## alpha-lanthanum disulfide [P21/c]
r2SCAN meta-GGA results
first moment of the normalized lanthanum partial phonon density of states: 111 cm-1
first moment of the normalized sulfur partial phonon density of states: 223 cm-1

## orthorhombic GaCdON [Pca21], C substituting for N, chemical potential limit: equilibrium with host decomposition phases
r²SCAN with HSE06 band edges results
remark: further charges may be stable
formation energy (charge 0, Fermi level at VBM): 3.75 eV
formation energy (charge -1, Fermi level at VBM): 5.00 eV

## rhombohedral Sc8Si3Te4Se [R-3m]
r2SCAN meta-GGA results
mean Bader atomic volume of scandium: 11.9 Å3
mean Bader atomic volume of silicon: 31.7 Å3
mean Bader atomic volume of tellurium: 37.0 Å3
mean Bader atomic volume of selenium: 30.4 Å3

## triclinic MnY2Li3S6 [P-1]
r2SCAN meta-GGA results
Mn–S nearest-neighbor distance: 2.43 Å
Li–S nearest-neighbor distance: 2.52 Å
Y–S nearest-neighbor distance: 2.68 Å

## monoclinic HfCs2F4Br2 [C2/m]
rSCAN results
remark: doubtful: it includes the strain energy of another functional's geometry
E_f: -3.1 eV per atom

## Ir3Ge7 [Im-3m]
HSE06+SOC results
Seebeck coefficient at zero doping and T = 300 K: 35 uV/K
Seebeck coefficient at zero doping and T = 600 K: 50 uV/K
Seebeck coefficient at zero doping and T = 900 K: 43 uV/K

## Cu2InGaS4 [I-4]
r2SCAN meta-GGA results
magnetic moment per atom: 0.0 μB per atom

## monoclinic Tc6Cs4Se13 [C2/c]
HSE06 hybrid DFT results
calculated direct band gap: 1.58 eV
calculated E_g^SOC: 1.56 eV

## monoclinic Al5Cu2Ag3 [Cm], neutral Al monovacancy (next to 4 Ag, 6 Al and 2 Cu), 30-site supercell, all Δμ = 0 relative to the elemental phases
r2SCAN meta-GGA results
remark: doubtful
E_f: 0.2 eV

## hexagonal IrZr3Hf3Sb2 [P-62m]
r2SCAN meta-GGA results
electric field gradient (EFG) V_zz at hafnium nuclei: -12.0 ×10²¹ V/m²
EFG asymmetry parameter η at the Hf site: 0.76
Hf quadrupolar coupling constant C_Q (absolute value): 975 MHz
highest-frequency Hf NQR line: 196 MHz
electric field gradient (EFG) V_zz at zirconium nuclei: 6.02 ×10²¹ V/m²
EFG asymmetry parameter η at the Zr site: 0.71

## LiNdTiO4 [P4/nmm], at 300 K
r2SCAN meta-GGA results
phonon thermal conductivity in the a direction inside one 100 nm grain: 5.0 W/m·K
κ_L along b in a single 100 nm grain: 5.0 W/m·K
grain-interior phonon thermal conductivity parallel to c at 100 nm grain size: 3.0 W/m·K

## orthorhombic PdNiCaO4 [Imma]
r²SCAN+U shifted to the HSE06 gap results
calculated E_onset − E_g: 0.64 eV
photon energy at which the direct absorption coefficient reaches 10 μm⁻¹: 3.37 eV
α_dir(589 nm): 0.30 per μm
ideal solar cell efficiency for a 0.5 μm thick absorber with direct absorption only: 10.8 %